Simulation summary

Q: What does r2SCAN meta-GGA give for Mo3CrGa2C2 (#156)?
A: The volume is 12.9 Å³/atom.

Q: What does r²SCAN+rVV10 give for CsSb4Cl13 (#82)?
A: The volume is 29.5 Å³/atom.

Q: What does r2SCAN meta-GGA give for Hf4GaSi (#97)?
A: The volume is 19.1 Å³/atom.

Q: What does r²SCAN+rVV10 give for SrTeBr6 (C2/m)?
A: The volume is 34.8 Å³/atom.

Task: estimate the GFN1-xTB (tight binding) result for In3BAs4 (#25).
Answer: volume 22.9 Å³/atom

Q: What does r2SCAN meta-GGA give for Ca4P2O (I4/mmm)?
A: The volume is 21.6 Å³/atom.

Task: estimate the r2SCAN meta-GGA result for Al3B2N4Sb (#160).
Answer: volume 11.4 Å³/atom

Task: estimate the r2SCAN meta-GGA result for LaSmZr2O7 (#74).
Answer: volume 14.0 Å³/atom